{"formula": "CoLaSi", "sg": "I4_1md", "xc": "WC", "unit cell volume [Å³]": 234.8, "number of atoms in the cell": 12}